Calculated properties

Crystal & Symmetry & Theory & Acoustic phonons' share of the electrons' resistance, to the nearest 5% [%] & Momentum relaxation time of electrons [fs] & Electron mobility from full matrix elements, along the best axis [cm²/(V s)] & Size of the Seebeck coefficient with 10¹⁸ electrons per cm³, by that model [μV/K] & Electrons' density-of-states mass on HSE06's bands [mₑ] & Acoustic phonons' share of the holes' resistance, to the nearest 5% [%] \\
\hline
AgAl₃As₂Se₂ & #115 & PBEsol, with HSE06's band energies & 0.00 & 92 & 940 & 230 & 0.16 & 5 \\